Computed values

Compound	Symmetry	Case	Method	Remark	Result
FeAuF6 (iron gold fluoride)	R-3, no. 148	-	r²SCAN+U	-	phonon free energy at 50 K 49 meV atom⁻¹; phonon free energy at 100 K 46 meV atom⁻¹; phonon free energy at 200 K 33 meV atom⁻¹; phonon free energy at 298 K 11 meV atom⁻¹; phonon free energy at 600 K -96 meV atom⁻¹; phonon free energy at 1000 K -296 meV atom⁻¹
Pm-3m ScRh3(100) on Fm-3m Cu(100)	-	-	r²SCAN+rVV10	-	interfacial work of separation 3.88 J/m2; shortest interatomic distance across the interface 2.49 angstrom; junction contact potential 0.317 eV
Rb3LaCl6 (rubidium lanthanum chloride)	R-3, no. 148	-	r²SCAN+rVV10 shifted to the HSE06 gap	-	refractive index in the long-wavelength limit 1.57; optical dielectric constant 2.46; 589 nm refractive index 1.59; zero-frequency electronic birefringence Δn(0) 0.000; refractive-index anisotropy at 589 nm 0.000; Abbe number 46
ScFe6Sn4Ge2 (scandium iron tin germanide)	P6/mmm, no. 191	-	r²SCAN	-	D(EF) with spin-orbit interaction 0.40 per eV per atom
intermetallic CaMg8Pd4	I4/mmm, no. 139	-	r²SCAN	-	average Bader volume of Ca 15.4 Å^3; average Bader volume of Mg 9.0 Å^3; average Bader volume of Pd 40.4 Å^3
amorphous In59Sn31Zn10 oxide	-	-	r²SCAN+rVV10	a learned potential made the glass	glass-limit thermal conductivity at room temperature from Cahill's formula 0.89 W/(m K); high-T Cahill-Watson-Pohl minimum thermal conductivity 0.99 W/(m K); longitudinal wave velocity 4.99 km/s; transverse speed of sound 2.47 km/s
ScNiRu2C	P4/mmm	-	r²SCAN	-	electron occupation of the 2p subshell per carbon atom 3.3; occupied C 2p band centre relative to EF -5.80 eV
Mg2GaVO6 (magnesium gallium vanadium oxide)	R3, no. 146	-	r²SCAN	-	maximum phonon frequency 825 cm-1; highest LO phonon frequency at Γ 825 cm-1; mean vibrational frequency 400 cm-1; ΘD from the first moment of the phonon DOS 767 K; largest gap in the vibrational density of states (VDOS) 26 cm-1; vibrational energy at 0 K 74.4 meV atom⁻¹
LuBiO4	P2/c	(001) surface, 10.8 Å film	r²SCAN	-	surface electron affinity (EA) 6.29 eV
intermetallic MnNi2Cu	I-4m2, no. 119	-	r²SCAN	-	saturation magnetisation μ_0M_s 0.068 T; spin polarization of the density of states at the Fermi level -39 %
Ti2W2C3 (titanium tungsten carbide)	C2/m, no. 12	(001) facet, 5.1 Å film	r²SCAN	-	surface energy 2.76 J/m2
CoCl2·H2O	Pna2_1, no. 33	-	r²SCAN+U+rVV10	-	E_hull 0.0 meV atom⁻¹; density ρ 2.87 g/cm^3
La4PtGa12	Im-3m	-	r²SCAN	-	electron occupation of the 4s subshell per gallium atom 1.1; occupied Ga 4s band centre relative to EF -5.92 eV; electron occupation of the 4p subshell per gallium atom 1.9; occupied Ga 4p band centre relative to EF -3.02 eV
NaBr·2H2O	P2_1/c, no. 14	-	r²SCAN+rVV10	-	hydrostatic pressure coefficient of the energy gap 155 meV/GPa; theoretical slope of Eg versus the natural logarithm of volume -3.07 eV; theoretical rate of change of the minimum vertical gap with the natural logarithm of volume -3.07 eV; bulk modulus B 19.8 GPa
intermetallic La3RhAu	Cmcm, no. 63	-	r²SCAN	-	C_abs/V of a small sphere in water (400–700 nm) 23 μm²/μm³; C_abs/V of a small sphere in water (700–1350 nm) 5.4 μm²/μm³
SnSe3 (tin selenide)	P2_1/m, no. 11	-	HSE06 + SOC	-	ni(300 K) 2e+20 per cm³; ni(600 K) 2.5e+20 per cm³; ni(900 K) 3.2e+20 per cm³